Calculations on Ti2Fe2Ir2AlGa (space group P-4m2) with MACE-MPA-0 (machine-learned potential) yield an elastic constant C44 of 115.8 GPa, a Poisson's ratio (Hill average) of 0.297, a longitudinal speed of sound in a polycrystal of 5.549 km/s, a transverse speed of sound in a polycrystal of 2.979 km/s and an elastic Debye temperature of 415.6 K. Calculations on Cd2In2O5 (space group R3m, no. 160) with MACE-MPA-0 (machine-learned potential) yield an elastic constant C44 of 23.86 GPa, a Poisson's ratio (Hill average) of 0.396, a longitudinal speed of sound in a polycrystal of 4.853 km/s, a transverse speed of sound in a polycrystal of 2.015 km/s and an elastic Debye temperature of 273.2 K.